DFT results

potassium manganese chloride K3MnCl7 [No. 127]
functional: r²SCAN+U+rVV10
Mn-site Vzz: -1.51 ×10²¹ V/m²
EFG asymmetry parameter η at the Mn site: 0.29
unsigned quadrupole coupling constant (QCC) of Mn: 12.0 MHz
highest Mn NQR frequency: 3.55 MHz

La2Cu2AsO2Se [No. 99]
functional: DFT-r2SCAN
Cu-site Vzz: -1.27 ×10²¹ V/m²
EFG asymmetry parameter η at the Cu site: 0.99
unsigned quadrupole coupling constant (QCC) of Cu: 6.76 MHz
highest Cu NQR frequency: 3.89 MHz
As-site Vzz: -13.3 ×10²¹ V/m²
EFG asymmetry parameter η at the As site: 0.00